r2SCAN+rVV10 run on CrGeON (space group P4/nmm) finished: average atomic basin volume of chromium from Bader analysis = 9.7 Å3, average atomic basin volume of germanium from Bader analysis = 16.1 Å3, average atomic basin volume of oxygen from Bader analysis = 12.5 Å3, average atomic basin volume of nitrogen from Bader analysis = 13.8 Å3
r2SCAN+rVV10 run on RbAgAl₂Cl₈ (rubidium silver aluminum chloride) (space group P3̄) finished: average atomic basin volume of rubidium from Bader analysis = 29.2 Å3, average atomic basin volume of silver from Bader analysis = 19.2 Å3, average atomic basin volume of aluminum from Bader analysis = 4.5 Å3, average atomic basin volume of chlorine from Bader analysis = 32.2 Å3
DFT (r2SCAN) run on NbSr₇Si₂N₉ (space group P2₁/m) finished: average atomic basin volume of strontium from Bader analysis = 17.8 Å3, average atomic basin volume of niobium from Bader analysis = 12.3 Å3, average atomic basin volume of silicon from Bader analysis = 3.6 Å3, average atomic basin volume of nitrogen from Bader analysis = 18.6 Å3
r2SCAN+rVV10 run on La₃Te₂S (space group P3̄m1) finished: average atomic basin volume of lanthanum from Bader analysis = 24.2 Å3, average atomic basin volume of tellurium from Bader analysis = 41.4 Å3, average atomic basin volume of sulfur from Bader analysis = 29.1 Å3
DFT (r2SCAN) run on Pd₄Cu₅Ag intermetallic (space group P4/mmm) finished: average atomic basin volume of palladium from Bader analysis = 15.7 Å3, average atomic basin volume of copper from Bader analysis = 11.1 Å3, average atomic basin volume of silver from Bader analysis = 16.0 Å3
DFT (r2SCAN) run on LaNiAs₂ (lanthanum nickel arsenide) (space group Cmcm) finished: average atomic basin volume of lanthanum from Bader analysis = 21.5 Å3, average atomic basin volume of nickel from Bader analysis = 13.2 Å3, average atomic basin volume of arsenic from Bader analysis = 22.1 Å3
DFT (r2SCAN) run on Ag₄AsSe₃ (space group Cc) finished: average atomic basin volume of silver from Bader analysis = 21.1 Å3, average atomic basin volume of arsenic from Bader analysis = 23.6 Å3, average atomic basin volume of selenium from Bader analysis = 26.9 Å3
DFT (r2SCAN) run on SrRh₂Si (strontium rhodium silicide) (space group Pmmn) finished: average atomic basin volume of strontium from Bader analysis = 19.3 Å3, average atomic basin volume of rhodium from Bader analysis = 22.2 Å3, average atomic basin volume of silicon from Bader analysis = 14.6 Å3
r2SCAN+rVV10 run on AgGdBaSe₂S (space group Cmcm) finished: average atomic basin volume of silver from Bader analysis = 19.7 Å3, average atomic basin volume of barium from Bader analysis = 26.5 Å3, average atomic basin volume of gadolinium from Bader analysis = 17.0 Å3, average atomic basin volume of selenium from Bader analysis = 33.0 Å3, average atomic basin volume of sulfur from Bader analysis = 26.1 Å3
DFT (r2SCAN) run on CoBiSb (cobalt bismuth antimonide) (space group Pmn2₁) finished: average atomic basin volume of cobalt from Bader analysis = 13.8 Å3, average atomic basin volume of bismuth from Bader analysis = 26.0 Å3, average atomic basin volume of antimony from Bader analysis = 24.6 Å3
DFT (r2SCAN) run on ScMgSn intermetallic (space group P4/nmm) finished: average atomic basin volume of scandium from Bader analysis = 14.2 Å3, average atomic basin volume of magnesium from Bader analysis = 7.5 Å3, average atomic basin volume of tin from Bader analysis = 47.3 Å3
DFT (r2SCAN) run on Ti₂ZnN (titanium zinc nitride) (space group Cmcm) finished: average atomic basin volume of titanium from Bader analysis = 10.4 Å3, average atomic basin volume of zinc from Bader analysis = 18.3 Å3, average atomic basin volume of nitrogen from Bader analysis = 11.2 Å3
r2SCAN+U run on CuMg31O32 (space group P4/mmm) finished: average atomic basin volume of copper from Bader analysis = 8.7 Å3, average atomic basin volume of magnesium from Bader analysis = 4.4 Å3, average atomic basin volume of oxygen from Bader analysis = 14.0 Å3
DFT (r2SCAN) run on La2RhSi2 (space group C2/m) finished: average atomic basin volume of lanthanum from Bader analysis = 23.0 Å3, average atomic basin volume of rhodium from Bader analysis = 23.9 Å3, average atomic basin volume of silicon from Bader analysis = 23.5 Å3
DFT (r2SCAN) run on Ba4CaZr5O15 (space group Cmmm) finished: average atomic basin volume of barium from Bader analysis = 22.5 Å3, average atomic basin volume of calcium from Bader analysis = 14.1 Å3, average atomic basin volume of zirconium from Bader analysis = 9.8 Å3, average atomic basin volume of oxygen from Bader analysis = 14.2 Å3
DFT (r2SCAN) run on CaBeF4 (space group I41/amd) finished: average atomic basin volume of calcium from Bader analysis = 11.1 Å3, average atomic basin volume of beryllium from Bader analysis = 1.3 Å3, average atomic basin volume of fluorine from Bader analysis = 14.9 Å3